DFT results

r2SCAN gives cubic TcBe22 (space group Fd-3m) an average frequency weighted by the Tc partial VDOS of 215 cm-1 and an average frequency weighted by the Be partial VDOS of 507 cm-1.
r²SCAN+U predicts that triclinic CrVMoO7 (space group P-1) has an average frequency weighted by the Cr partial VDOS of 307 cm-1, an average frequency weighted by the V partial VDOS of 422 cm-1, an average frequency weighted by the Mo partial VDOS of 295 cm-1 and an average frequency weighted by the O partial VDOS of 446 cm-1.
r²SCAN+rVV10 predicts that triclinic ZnInAlTeSe3 (space group P1) has an average frequency weighted by the Zn partial VDOS of 138 cm-1, an average frequency weighted by the In partial VDOS of 124 cm-1, an average frequency weighted by the Al partial VDOS of 303 cm-1, an average frequency weighted by the Te partial VDOS of 112 cm-1 and an average frequency weighted by the Se partial VDOS of 146 cm-1.
r2SCAN predicts that monoclinic Y2Ag2Se3S (space group Cm) has an average frequency weighted by the Ag partial VDOS of 72 cm-1, an average frequency weighted by the Y partial VDOS of 132 cm-1, an average frequency weighted by the Se partial VDOS of 139 cm-1 and an average frequency weighted by the S partial VDOS of 218 cm-1.
r²SCAN+rVV10 gives monoclinic Ba2ZnBiP (space group P2_1/m) an average frequency weighted by the Ba partial VDOS of 79 cm-1, an average frequency weighted by the Zn partial VDOS of 133 cm-1, an average frequency weighted by the Bi partial VDOS of 66 cm-1 and an average frequency weighted by the P partial VDOS of 226 cm-1.
r²SCAN+rVV10 gives diaboleite (Pb2Cu(OH)4Cl2) an average frequency weighted by the Pb partial VDOS of 76 cm-1, an average frequency weighted by the Cu partial VDOS of 201 cm-1, an average frequency weighted by the O partial VDOS of 399 cm-1, an average frequency weighted by the H partial VDOS of 1622 cm-1 and an average frequency weighted by the Cl partial VDOS of 127 cm-1.
r2SCAN predicts that orthorhombic CeRhAs (space group Pnma) has an average frequency weighted by the Ce partial VDOS of 104 cm-1, an average frequency weighted by the Rh partial VDOS of 115 cm-1 and an average frequency weighted by the As partial VDOS of 164 cm-1.
r²SCAN+rVV10 predicts that Cu2MnSnTe4 (space group I-42m) has an arithmetic mean of the phonon frequencies of 122 cm-1, a ΘD from the first moment of the phonon DOS of 234 K, a largest gap in the phonon spectrum of 9 cm-1, a zero-point energy of 22.7 meV/atom and a specific isochoric heat capacity cv at T = 298 K of 0.238 kJ/(kg K).
r²SCAN+U predicts that Ag2MnTeO6 (space group R3) has an average frequency weighted by the Ag partial VDOS of 84 cm-1, an average frequency weighted by the Mn partial VDOS of 336 cm-1, an average frequency weighted by the Te partial VDOS of 242 cm-1 and an average frequency weighted by the O partial VDOS of 446 cm-1.
r2SCAN gives triclinic CaNbF6 (space group P-1) an average frequency weighted by the Ca partial VDOS of 237 cm-1, an average frequency weighted by the Nb partial VDOS of 256 cm-1 and an average frequency weighted by the F partial VDOS of 238 cm-1.
r2SCAN gives herderite (CaBe(PO4)F) an average frequency weighted by the Ca partial VDOS of 207 cm-1, an average frequency weighted by the Be partial VDOS of 700 cm-1, an average frequency weighted by the P partial VDOS of 654 cm-1, an average frequency weighted by the O partial VDOS of 540 cm-1 and an average frequency weighted by the F partial VDOS of 304 cm-1.
r²SCAN+rVV10 predicts that 6R-lead iodide has an average frequency weighted by the Pb partial VDOS of 58 cm-1 and an average frequency weighted by the I partial VDOS of 68 cm-1.